Formula, Symmetry, System, Theory, Result
YPSe3, P21/c, -, "PET-MAD, harmonic, at constant volume, on a structure that the potential relaxed and DFT didn't", "constant-volume heat capacity CV at 298 K (MLIP, harmonic approximation) 116.5 J/(mol K)"
intermetallic ScHfCuGa, "F-43m, no. 216", -, r²SCAN, E above hull 90 meV atom⁻¹; cohesion energy 4.65 eV atom⁻¹; DOS(EF) 0.51 per eV per atom; Sommerfeld parameter γ from the bare DOS at EF 4.76 mJ/(mol K²); density 8.42 g/cc; formation energy with SOC -0.363 eV atom⁻¹
WC-type ZrTe, -, -, PBEsol, minimum optical phonon frequency ω_min at the Γ point (imaginary modes negative) 207.6 cm⁻¹; mean linear expansion coefficient α at 300 K 8.286 ppm/°C; Grüneisen coefficient at a temperature of 300 K 1.497; Cp at 300 K 48.20 J/(mol K); S(298.15 K) 68.30 J/(mol K)
intermetallic La2InSn9, "P4/mmm, no. 123", -, r²SCAN, E above hull 92 meV atom⁻¹; cohesion energy 3.60 eV atom⁻¹; DOS(EF) 0.44 per eV per atom; Sommerfeld parameter γ from the bare DOS at EF 12.4 mJ/(mol K²); density 7.34 g/cc; formation energy with SOC -0.295 eV atom⁻¹
Ta4N5, I4/m, -, r²SCAN, specific heat c at T = 300 K 0.215 kJ/(kg K); electronic heat capacity 0.9 J/(mol K)
FePdS2 (iron palladium sulfide), "P-6m2, no. 187", -, PBEsol+DMFT, electronic specific heat coefficient Cel/T 20.924 mJ/(mol K²)
Na3ScF7 (sodium scandium fluoride), "Cm, no. 8", -, r²SCAN, E above hull 55 meV atom⁻¹; cohesion energy 4.37 eV atom⁻¹; DOS(EF) 0.10 per eV per atom; Sommerfeld parameter γ from the bare DOS at EF 2.4 mJ/(mol K²); density 2.92 g/cc
intermetallic Ta2V3Ir, "P6_3/mmc, no. 194", -, r²SCAN, E above hull 0.0 meV atom⁻¹; cohesion energy 6.61 eV atom⁻¹; DOS(EF) 0.82 per eV per atom; Sommerfeld parameter γ from the bare DOS at EF 11.64 mJ/(mol K²); density 13.01 g/cc; formation energy with SOC -0.448 eV atom⁻¹
Ta3VC4 (tantalum vanadium carbide), "Pm-3m, no. 221", uniaxially strained by -0.8% along [001], PBEsol+DMFT, electronic specific heat coefficient Cel/T 9.544 mJ/(mol K²)
Fe3AsN, "I4/mcm, no. 140", -, r²SCAN, E above hull 107 meV atom⁻¹; cohesion energy 4.33 eV atom⁻¹; DOS(EF) 0.48 per eV per atom; Sommerfeld parameter γ from the bare DOS at EF 5.60 mJ/(mol K²); density 7.15 g/cc
Ba3Y3ScTe8 (barium yttrium scandium telluride), "R-3m, no. 166", -, r2SCAN+rVV10, E above hull 50 meV atom⁻¹; cohesion energy 4.70 eV atom⁻¹; DOS(EF) 0.34 per eV per atom; Sommerfeld parameter γ from the bare DOS at EF 12.0 mJ/(mol K²); density 5.35 g/cc; formation energy with SOC -1.763 eV atom⁻¹
W5As4, I4/m, -, r²SCAN, E above hull 30 meV atom⁻¹; cohesion energy 5.74 eV atom⁻¹; DOS(EF) 0.34 per eV per atom; Sommerfeld parameter γ from the bare DOS at EF 7.20 mJ/(mol K²); density 13.28 g/cc; formation energy with SOC -0.019 eV atom⁻¹